Simulation summary

According to r²SCAN+U, the (100) surface of Cu$_2$Ti$_4$O$_9$ (space group C2/m) (on: cation) has an adsorption energy of CO on a metal or metalloid ion of -1.46 eV, an adsorption energy of H2O on a metal or metalloid ion of -0.83 eV and an adsorption energy of CO on a metal or metalloid ion less that of H2O of -0.63 eV.